Calculated properties

r2SCAN+rVV10 predicts that Am2AgCl8 (C2/m) has an energy above hull of 28 meV/atom, a cohesive energy of 3.59 eV/atom, a states at Fermi level of 0.40 per eV per atom, an unenhanced Sommerfeld coefficient of 10.4 mJ/(mol K²), a density of 5.60 g/cm³ and a formation energy with spin-orbit coupling of -1.902 eV/atom.
r2SCAN meta-GGA predicts that Zn4Cu2Sr9O14 (C2/m) has an isochoric heat capacity (50 K) of 136 J/(mol K), an isochoric heat capacity (100 K) of 334 J/(mol K), an isochoric heat capacity (200 K) of 536 J/(mol K), an isochoric heat capacity (298 K) of 621 J/(mol K), an isochoric heat capacity (600 K) of 693 J/(mol K) and an isochoric heat capacity (1000 K) of 713 J/(mol K).
PBEsol+DMFT predicts that Y4CoCuS2 (Amm2) (+1.5% biaxial strain in the (001) plane) has an electronic heat capacity coefficient γ of 13.888 mJ/(mol K²).
r2SCAN meta-GGA gives Ta7Nb (I4/mmm) an energy above hull of 9 meV/atom, a cohesive energy of 7.77 eV/atom, a states at Fermi level of 1.26 per eV per atom, an unenhanced Sommerfeld coefficient of 23.76 mJ/(mol K²), a density of 15.64 g/cm³ and a formation energy with spin-orbit coupling of -0.001 eV/atom.
PBEsol+DMFT predicts that Co3Ag3Mo2 (Amm2) (uniaxial [010] strain of -1.5%) has an electronic heat capacity coefficient γ of 25.288 mJ/(mol K²).
r2SCAN meta-GGA predicts that ZnRuMn2N (P4/mmm) has an energy above hull of 78 meV/atom, a cohesive energy of 4.09 eV/atom, a states at Fermi level of 0.61 per eV per atom, an unenhanced Sommerfeld coefficient of 7.20 mJ/(mol K²) and a density of 7.87 g/cm³.
r2SCAN meta-GGA gives NiIrTa amorphous alloy (atomic ratio Ni:Ir:Ta = 67:22:11) (remark: a learned potential made the glass; some cells are partly ordered) a states at Fermi level of 1.2 per eV per atom and a bare Sommerfeld coefficient of 3.5 ×10⁻⁴ k_B/K per atom.
r2SCAN meta-GGA gives Al2InTi3 (P4/mmm) an energy above hull of 4 meV/atom, a cohesive energy of 4.32 eV/atom, a states at Fermi level of 0.72 per eV per atom, an unenhanced Sommerfeld coefficient of 10.14 mJ/(mol K²) and a density of 5.08 g/cm³.
a learned potential, harmonic, at constant volume, without any electrons' part, on a structure that the potential relaxed and DFT didn't gives Al5Ge3 (Cmcm) a harmonic heat capacity at 298 K by a learned potential of 184.0 J/(mol K).
r2SCAN meta-GGA predicts that Zn3ScAlO6 (R3m) has an isochoric heat capacity (50 K) of 26 J/(mol K), an isochoric heat capacity (100 K) of 75 J/(mol K), an isochoric heat capacity (200 K) of 160 J/(mol K), an isochoric heat capacity (298 K) of 207 J/(mol K), an isochoric heat capacity (600 K) of 254 J/(mol K) and an isochoric heat capacity (1000 K) of 266 J/(mol K).
PBEsol+DMFT predicts that RhIr (Pmmn) has an electronic heat capacity coefficient γ of 5.432 mJ/(mol K²).
PBEsol+DMFT gives InTi2LuC (P4/mmm) an electronic heat capacity coefficient γ of 10.930 mJ/(mol K²).
PBEsol+DMFT predicts that IrNi11 (P-62m) has an electronic heat capacity coefficient γ of 149.6 mJ/(mol K²).
r2SCAN meta-GGA gives In2Cu2SiS6 (Cc) an isochoric heat capacity (50 K) of 81 J/(mol K), an isochoric heat capacity (100 K) of 152 J/(mol K), an isochoric heat capacity (200 K) of 219 J/(mol K), an isochoric heat capacity (298 K) of 245 J/(mol K), an isochoric heat capacity (600 K) of 266 J/(mol K) and an isochoric heat capacity (1000 K) of 272 J/(mol K).
r2SCAN meta-GGA gives amorphous Fe46Ni38Hf16 (remark: a learned potential made the glass) a vibrational entropy at 300 K of 3.93 k_B per atom and a zero-point energy of 32.9 meV/atom.
PET-OMAD-S (machine-learned potential) predicts that CuLuSe2 (C2/m) has a lowest optical phonon at the zone centre (negative if imaginary) of 48.95 cm⁻¹, a mean linear thermal expansion coefficient at 300 K of 16.76 10⁻⁶/K, a mean Grüneisen parameter at 300 K of 1.395, a heat capacity at constant pressure at 300 K of 98.44 J/(mol K) and an entropy at 298.15 K of 163.60 J/(mol K).
PBEsol+DMFT gives CoTi3Hf3SeS (P-6) an electronic heat capacity coefficient γ of 13.959 mJ/(mol K²).
PBEsol+DMFT gives NbTaZrN (P4/nmm) an electronic heat capacity coefficient γ of 5.156 mJ/(mol K²).
PBEsol+DMFT predicts that Co2IrTi (P4/mmm) has an electronic heat capacity coefficient γ of 15.300 mJ/(mol K²).
r2SCAN meta-GGA gives Zr3O (R-3c) an energy above hull of 0.0 meV/atom, a cohesive energy of 6.50 eV/atom, a states at Fermi level of 0.34 per eV per atom, an unenhanced Sommerfeld coefficient of 3.24 mJ/(mol K²) and a density of 6.69 g/cm³.
PBEsol+DMFT predicts that MnTi3 (Immm) has an electronic heat capacity coefficient γ of 9.616 mJ/(mol K²).
r2SCAN meta-GGA predicts that HfZr8Co2 (P-1) has an energy above hull of 110 meV/atom, a cohesive energy of 5.60 eV/atom, a states at Fermi level of 0.93 per eV per atom, an unenhanced Sommerfeld coefficient of 24.0 mJ/(mol K²), a density of 7.43 g/cm³ and a formation energy with spin-orbit coupling of -0.026 eV/atom.
r2SCAN meta-GGA predicts that Na2Sb4O7 (C2/c) has an isochoric heat capacity (50 K) of 66 J/(mol K), an isochoric heat capacity (100 K) of 136 J/(mol K), an isochoric heat capacity (200 K) of 221 J/(mol K), an isochoric heat capacity (298 K) of 264 J/(mol K), an isochoric heat capacity (600 K) of 306 J/(mol K) and an isochoric heat capacity (1000 K) of 317 J/(mol K).
r2SCAN meta-GGA predicts that IrTa6Sb (Pm-3) has an energy above hull of 88 meV/atom, a cohesive energy of 7.44 eV/atom, a states at Fermi level of 0.74 per eV per atom, an unenhanced Sommerfeld coefficient of 13.84 mJ/(mol K²), a density of 16.41 g/cm³ and a formation energy with spin-orbit coupling of -0.293 eV/atom.
r2SCAN meta-GGA gives ZnNiCoGe (F-43m) an energy above hull of 51 meV/atom, a cohesive energy of 3.81 eV/atom, a states at Fermi level of 0.26 per eV per atom, an unenhanced Sommerfeld coefficient of 2.44 mJ/(mol K²) and a density of 8.97 g/cm³.
PBEsol+DMFT predicts that Ni3AgN (Pm-3m) (+3% biaxial strain in the (001) plane, other dimensions held) has an electronic heat capacity coefficient γ of 38.700 mJ/(mol K²).
PBEsol+DMFT gives Ni2GaZn (P63/mmc) an electronic heat capacity coefficient γ of 6.776 mJ/(mol K²).
PBEsol+DMFT predicts that PdTeI2 (P2_1/m) (+0.75% shear deformation between [100] and [010]) has an electronic heat capacity coefficient γ of 0.632 mJ/(mol K²).
r2SCAN meta-GGA gives Zn2Pd8V (C2/m) an energy above hull of 42 meV/atom, a cohesive energy of 4.01 eV/atom, a states at Fermi level of 0.60 per eV per atom, an unenhanced Sommerfeld coefficient of 15.5 mJ/(mol K²) and a density of 10.73 g/cm³.
r2SCAN+rVV10 predicts that a-Si–O–N (35.3 at.% Si, 53.1 at.% O and 11.7 at.% N) (remark: a learned potential made the glass) has a vibrational entropy at 300 K of 1.55 k_B per atom and a zero-point energy of 106 meV/atom.
r2SCAN+rVV10 predicts that SnCdTl2Te4 (I-42m) has an isochoric heat capacity (50 K) of 131.2 J/(mol K), an isochoric heat capacity (100 K) of 173.6 J/(mol K), an isochoric heat capacity (200 K) of 192.0 J/(mol K), an isochoric heat capacity (298 K) of 196.0 J/(mol K), an isochoric heat capacity (600 K) of 198.4 J/(mol K) and an isochoric heat capacity (1000 K) of 199.2 J/(mol K).
PBEsol+DMFT predicts that Nb3V3Ge2Si (P-62m) (at 5 gigapascals) has an electronic heat capacity coefficient γ of 43.974 mJ/(mol K²).